Computed values

Cd1 Mg1 S1 Se1 (space group P3m1) by PBEsol -> unit cell volume 101.6 Å³, number of formula units Z 1
Sn2 Ta1 (space group Fddd) by r2SCAN -> unit-cell volume 1073 Å³, number of atoms in the cell 48
Al1 Ba1 Cu2 (space group C2/m) by PBEsol -> unit cell volume 177.3 Å³, number of atoms in the cell 8
La1 Os1 Si1 (space group P4/nmm) by r²SCAN+rVV10 -> cell volume (Z = 2) 128.5 Å³
Co4AlB (space group I422) by PBEsol -> cell volume (Z = 2) 119.0 Å³
LiMnTiBr6 (space group P312) by r²SCAN+U+rVV10 -> volume of the unit cell (9 atoms) 235.8 Å³, volume per atom 26.20 Å³
Nb2 O6 Sr1 (space group P-31m) by HSE06 -> cell volume V 129.4 Å³, number of formula units Z 1, volume per atom 14.38 Å³
C1 Ge1 Pb4 (space group P3m1) by LAK -> unit cell volume 186.8 Å³, number of formula units Z 1
S1 Zr2 (space group P63/mmc) by r²SCAN+SOC -> unit-cell volume (6 atoms) 122.6 Å³, volume per atom 20.44 Å³
Mg1 S2 Zn1 (space group Cc) by HSE06 -> unit-cell volume 679.9 Å³, number of formula units Z 8, volume per atom 21.25 Å³
Ir by r²SCAN, at 300 K with vibrations -> unit cell volume 57.16 Å³, number of atoms in the cell 4
Ir2 Pt3 Rh1 Ti2 (space group Fmmm) by PBEsol -> cell volume V (32 atoms) 458.0 Å³
Br1 N1 O2 (space group Pnma) by HSE06+D3 -> unit cell volume 318.6 Å³, number of formula units Z 4
Ag3 Ba2 Cu1 O4 (space group C2/m) by PBEsol -> unit cell volume (20 atoms) 352.7 Å³
Sr6YAl(BO3)6 (space group R-3) by r2SCAN -> unit cell volume (hexagonal axes, 96 atoms) 1164 Å³, volume per atom 12.13 Å³
Hg4 Mg2 S2 Se3 Te1 (space group P1) by HSE06 -> volume of the conventional unit cell (12 atoms) 337.0 Å³
HfZrMo2C4 (space group C2/m) by PET-MAD-S 1.6 (machine-learned potential) -> unit cell volume 183.0 Å³, number of formula units Z 2
Bi1 O2 Zr2 (space group I4/mmm) by r2SCAN -> unit cell volume (10 atoms) 162.9 Å³, volume per atom 16.29 Å³
Hf1 Si4 V1 (space group Amm2) by PBE -> conventional cell volume (Z = 2) 177.4 Å³, volume per atom 14.78 Å³
Cu1 La1 O1 Se1 (space group P4/nmm) by MACE-MPA-0+D3(BJ) (machine-learned potential) -> cell volume V (8 atoms) 140.7 Å³
Br7 Fe2 Na2 (space group P1) by r²SCAN+U+rVV10 -> cell volume V 666.8 Å³, number of formula units Z 2, volume per atom 30.31 Å³
Cu4 Na1 O1 S3 (space group P3m1) by PBEsol -> unit cell volume 136.8 Å³, number of formula units Z 1, volume per atom 15.20 Å³
Mo1 O6 Sr2 Ti1 (space group P4/mmm) by PBEsol -> volume of the conventional unit cell (10 atoms) 120.5 Å³
F3 O1 Ta1 (space group Immm) by r2SCAN -> unit cell volume 130.3 Å³, number of atoms in the cell 10
In1 Sb3 Se6 (space group P21/m) by r²SCAN+rVV10 -> unit cell volume 558.8 Å³, number of formula units Z 2
Al2 As4 Sr3 (space group C2/c) by PBEsol -> unit cell volume 946.6 Å³, number of formula units Z 4
As1 Ga3 Se2 Te1 (space group Cm) by rev-vdW-DF2 -> conventional cell volume 365.3 Å³, number of formula units Z 2
Cu2 Ti1 (space group P6/mmm) by MS2 -> unit-cell volume 38.34 Å³, number of atoms in the cell 3
Cr1 O4 Ta1 (space group I41md) by r²SCAN+rVV10 -> conventional cell volume (Z = 4) 258.7 Å³
AlSe (space group Fm-3m) by SOGGA -> unit cell volume 155.5 Å³, number of atoms in the cell 8
Al1 As1 In1 P1 (space group Pmm2) by HSE06 -> conventional cell volume 193.5 Å³, number of formula units Z 2, volume per atom 24.19 Å³
La1 Nb1 O8 Ta1 Y1 (space group C2) by LDA -> unit cell volume (24 atoms) 297.2 Å³